According to r2SCAN, Cs₂Ta₄O₁₁ (P3̄m1) has a crystal density of 7.69 g/cm³ and a cohesive energy E_c of 6.71 eV/atom.
At the PBE level, Li4Rh2PbAs (I-42d) shows a crystal density of 7.21 g/cm³, a decomposition energy (negative if stable) of 35 meV/atom, a cohesive energy E_c of 3.41 eV/atom and a density of states at the Fermi energy of 0.44 per eV per atom.
At the r2SCAN+rVV10 level, Y₂CuO₂I₃ (P2₁/m) shows a crystal density of 5.48 g/cm³, a decomposition energy (negative if stable) of 29 meV/atom and a cohesive energy E_c of 5.16 eV/atom.
According to r2SCAN, Rb₂PbTa₂O₇ (Fmm2) has a crystal density of 7.73 g/cm³ and a cohesive energy E_c of 5.94 eV/atom.
At the r2SCAN level, LuTa₂B₆ (P6/mmm) shows a crystal density of 11.62 g/cm³ and a density of states at the Fermi energy of 0.20 per eV per atom.
According to r2SCAN+U, Fe₄O₅ (Cmcm) has a crystal density of 5.55 g/cm³.
According to r2SCAN, ScPtAs (F4̄3m) has a crystal density of 9.21 g/cm³, a decomposition energy (negative if stable) of 303 meV/atom, a cohesive energy E_c of 5.16 eV/atom and a density of states at the Fermi energy of 0.03 per eV per atom.
According to r2SCAN+rVV10, CsRa₂SbBr₂ (P3̄m1) has a crystal density of 5.22 g/cm³, a decomposition energy (negative if stable) of 26 meV/atom and a cohesive energy E_c of 3.44 eV/atom.
At the r2SCAN level, Cs₆AuPb₈ (R3̄) shows a crystal density of 6.08 g/cm³, a decomposition energy (negative if stable) of 66 meV/atom, a cohesive energy E_c of 2.33 eV/atom and a density of states at the Fermi energy of 0.66 per eV per atom.
According to r2SCAN, NaMn₄AsSe₃ (Pmm2) has a crystal density of 3.75 g/cm³ and a cohesive energy E_c of 3.54 eV/atom.
According to r2SCAN, Sc₂CAs (P6₃/mmc) has a crystal density of 4.51 g/cm³, a decomposition energy (negative if stable) of 121 meV/atom, a cohesive energy E_c of 5.61 eV/atom and a density of states at the Fermi energy of 0.24 per eV per atom.
At the r2SCAN level, LiLuMgN₂ (P3m1) shows a crystal density of 6.81 g/cm³, a decomposition energy (negative if stable) of 40 meV/atom and a cohesive energy E_c of 4.69 eV/atom.
At the r2SCAN+U level, MgCoO₂ (Fd3̄m) shows a crystal density of 5.04 g/cm³ and a decomposition energy (negative if stable) of 7 meV/atom.
At the PBEsol level, TcRh (R3̄m) shows a crystal density of 12.16 g/cm³ and a density of states at the Fermi energy of 1.16 per eV per atom.
According to r2SCAN, HfZnGaAl (Pmmm) has a crystal density of 8.73 g/cm³, a decomposition energy (negative if stable) of 2 meV/atom, a cohesive energy E_c of 3.99 eV/atom and a density of states at the Fermi energy of 0.22 per eV per atom.
According to r2SCAN+rVV10, InAlSe₃ (Cmc2₁) has a crystal density of 4.90 g/cm³, a decomposition energy (negative if stable) of 9 meV/atom and a cohesive energy E_c of 3.74 eV/atom.
According to r2SCAN, CrGe₂ (I4/mmm) has a crystal density of 8.02 g/cm³, a decomposition energy (negative if stable) of 217 meV/atom, a cohesive energy E_c of 3.54 eV/atom and a density of states at the Fermi energy of 0.08 per eV per atom.
According to r2SCAN, AuCd (P31m) has a crystal density of 13.66 g/cm³, a decomposition energy (negative if stable) of -5 meV/atom, a cohesive energy E_c of 2.46 eV/atom and a density of states at the Fermi energy of 0.19 per eV per atom. In the lab, AuCd (P31m) shows a density of 14.02 g/cm³ (trigonal, 298 K, X-ray density, X-ray diffraction).
At the r2SCAN level, AuCu3-type YIn₃ (Pm3̄m) shows a crystal density of 7.33 g/cm³, a decomposition energy (negative if stable) of -96 meV/atom, a cohesive energy E_c of 3.36 eV/atom and a density of states at the Fermi energy of 0.49 per eV per atom.
According to r2SCAN, Fe₂HfGe (Fm3̄m) has a crystal density of 11.51 g/cm³ and a cohesive energy E_c of 5.04 eV/atom.
At the r2SCAN+U level, FeZrF₆ (P1̄) shows a crystal density of 3.49 g/cm³ and a decomposition energy (negative if stable) of 20 meV/atom.
According to r2SCAN+rVV10, La₆OsI₁₀ (P1̄) has a crystal density of 5.39 g/cm³, a decomposition energy (negative if stable) of -8 meV/atom and a cohesive energy E_c of 4.37 eV/atom.
According to r2SCAN, BaCo₂Ge₂ (I4/mmm) has a crystal density of 6.79 g/cm³.
According to r2SCAN+rVV10, Ba₂NiRhF (R3m) has a crystal density of 5.98 g/cm³, a cohesive energy E_c of 4.48 eV/atom and a density of states at the Fermi energy of 0.664 per eV per atom.